Computed values

r²SCAN and r²SCAN+rVV10 run on Cd3SeS2 (Fdd2, No. 43) finished: maximum polar LO phonon wavenumber = 297 cm^-1
DFT-r2SCAN run on Ba(N3)2 (P2_1/m, No. 11) finished: maximum polar LO phonon wavenumber = 2240 cm^-1
DFT-r2SCAN run on Na2B2Se7 (C2/c, No. 15) finished: maximum polar LO phonon wavenumber = 679 cm^-1
r²SCAN and r²SCAN+rVV10 run on GeP2Se6 (R3, No. 146) finished: maximum polar LO phonon wavenumber = 471 cm^-1
DFT-r2SCAN run on ordered LiTa0.75Nb0.25O3 (R3, No. 146) finished: maximum polar LO phonon wavenumber = 911 cm^-1
DFT-r2SCAN run on Zn3As2O6 (Pbam) finished: maximum polar LO phonon wavenumber = 782 cm^-1
PBEsol+U run on SnTa3(PO4)6 (R3, No. 146) finished: maximum polar LO phonon wavenumber = 1221 cm^-1
DFT-r2SCAN run on InNb3O9 (P21) finished: maximum polar LO phonon wavenumber = 959 cm^-1
r²SCAN+U and HSE06 run on MnTiSb2O8 (Cmmm, No. 65) finished: maximum polar LO phonon wavenumber = 831 cm^-1
r²SCAN and r²SCAN+rVV10 run on mercury beryllium telluride Hg2BeTe3 (Cmc2_1, No. 36) finished: maximum polar LO phonon wavenumber = 450 cm^-1
DFT-r2SCAN run on yttrium copper oxide YCuO3 (Pnma, No. 62) finished: maximum polar LO phonon wavenumber = 667 cm^-1
r²SCAN+U+rVV10 and HSE06 run on Rb3Ti2Cl9 (Cmc21) (remark: has imaginary modes) finished: maximum polar LO phonon wavenumber = 390 cm^-1
r²SCAN and r²SCAN+rVV10 run on PtSnF6 (C2/m) finished: maximum polar LO phonon wavenumber = 699 cm^-1
r²SCAN and r²SCAN+rVV10 run on AuSbSe (C2/c, No. 15) finished: maximum polar LO phonon wavenumber = 201 cm^-1
r²SCAN and r²SCAN+rVV10 run on BaZnCl4 (Pbcn) finished: maximum polar LO phonon wavenumber = 319 cm^-1
r²SCAN+U+rVV10 and HSE06 run on aluminum vanadium chloride Al2VCl8 (C2/c, No. 15) finished: maximum polar LO phonon wavenumber = 575 cm^-1